| crystal | symmetry | functional | ΔEf [eV atom⁻¹] |
|---|---|---|---|
| Sc₆O₄N | C2, no. 5 | HSE06 | -2.58 |
| Sc₂Pt₅Ge | Pbam, no. 55 | r2SCAN | -1.00 |
| RbLuP2S6 | P-1 | r2SCAN | -1.09 |
| ordered In₀.₃₇₅Ga₀.₆₂₅P | R3m, no. 160 | PBEsol | -0.30 |
| FeZrF₇ | P2₁/c, no. 14 | r²SCAN+U+rVV10 | -3.41 |
| ScPdCuZn | F4̄3m, no. 216 | r2SCAN | -0.51 |
| La₄Bi₂O | I4/mmm, no. 139 | r²SCAN+rVV10 | -1.61 |
| Ti₄GaSi | P4/mcc, no. 124 | r2SCAN | -0.54 |
| Ge₃S₅Te | P31m, no. 157 | LDA | -0.25 |
| NbPtAl | F4̄3m, no. 216 | PBEsol | -0.67 |
| MgZr₂Fe | P4/mmm, no. 123 | r2SCAN | 0.02 |
| Ca₂NiCu₃Sn₄ | P4̄m2, no. 115 | r2SCAN | -0.32 |
| Fe₂Co₄NiPtB₄ | Amm2, no. 38 | PBEsol | -0.25 |
| CsAgZrS₃ | P2₁/m, no. 11 | r²SCAN+rVV10 | -1.41 |
| MgPd₄Ag₃ | I4/mmm, no. 139 | r2SCAN | -0.25 |
| Ir₃Ga₂Al | P4/mmm, no. 123 | r2SCAN | -0.63 |